Simulation summary

FeYB [#129] was studied in r2SCAN+rVV10, where its volume magnetization μ_0M equals 0.40 T and its spin polarisation at the Fermi level equals -33 %.